According to r2SCAN meta-GGA, PtZnSr₂O₆ [I4/m] has a μ_0M_s of 0.19 T and a P(EF) of -100 %.
At the r2SCAN meta-GGA level, Ni₆Ba₈N₇ [C2/c] shows a μ_0M_s of 0.026 T.
At the r2SCAN meta-GGA level, Ga₂Fe₃Y [P6/mmm] shows a μ_0M_s of 0.72 T and a P(EF) of -48 %.
According to r2SCAN+U, K₂CoCr₄O₁₄·2H₂O [P1̄] has a μ_0M_s of 0.097 T.
According to r2SCAN meta-GGA, Na5(CN2)3 [Im-3m] has a μ_0M_s of 0.063 T and a P(EF) of -100 %.
According to r2SCAN+rVV10, Pu₂K₃Cl₈ [Cmmm] has a μ_0M_s of 0.37 T and a P(EF) of 100 %.
According to r2SCAN+U+rVV10, K2CoBr6 [R-3m] has a μ_0M_s of 0.047 T and a P(EF) of 60 %.
At the r2SCAN meta-GGA level, Ti2Fe3Ir [P63/mmc] shows a μ_0M_s of 0.75 T and a P(EF) of -35 %.
According to r2SCAN+U, CoBa₃O₄ [C2/c] has a μ_0M_s of 0.23 T.
According to r2SCAN meta-GGA, Cr₂AuSe₄ [Fd3̄m] has a μ_0M_s of 0.42 T and a P(EF) of 47 %.
At the r2SCAN meta-GGA level, Na6AgF12 [R-3] shows a μ_0M_s of 0.22 T and a P(EF) of 15 %.
According to r2SCAN meta-GGA, InLi₈O₆ [R3̄] has a μ_0M_s of 0.087 T and a P(EF) of -100 %.
At the r2SCAN+U+rVV10 level, TiSrCsBr₆ [P1] shows a μ_0M_s of 0.039 T.
According to r2SCAN meta-GGA, Co₂Cr [Cmcm] has a μ_0M_s of 1.06 T and a P(EF) of -17 %.
According to r2SCAN+U+rVV10, ScMnBr₆ [C2/m] has a μ_0M_s of 0.21 T and a P(EF) of 60 %.
At the r2SCAN+U level, PuTlRbCl₆ [Cc] shows a μ_0M_s of 0.17 T.
According to r2SCAN+U, NpCa₂RbBr₈ [P2/m] has a μ_0M_s of 0.11 T.
At the r2SCAN meta-GGA level, SnRu₂NiSc₄ [R3̄m] shows a μ_0M_s of 0.060 T and a P(EF) of 30 %.
At the r2SCAN meta-GGA level, CuZr₄Si [P4/mcc] shows a μ_0M_s of 0.065 T and a P(EF) of -17 %.
According to r2SCAN meta-GGA, Ba2IrO4 [I4/mmm] has a μ_0M_s of 0.094 T and a P(EF) of -33 %.
According to r2SCAN meta-GGA, AgLa₂Ba [P4mm] has a μ_0M_s of 0.099 T and a P(EF) of 7 %.
At the r2SCAN+U level, HfCr₂RbO₈ [C2/m] shows a μ_0M_s of 0.055 T and a P(EF) of 100 %.
According to r2SCAN+U, UCdTlCl₆ [P3̄1c] has a μ_0M_s of 0.12 T.